First-principles data

r2SCAN predicts that YSc₃Fe (space group Pm3̄m, cubic) has a plasma frequency of 3.34 eV, a rms Fermi velocity of 3.19 ×10⁵ m/s, a resistivity times mean free path of 14.7 ×10⁻¹⁶ Ω m² and a spin polarisation of current of 12 %.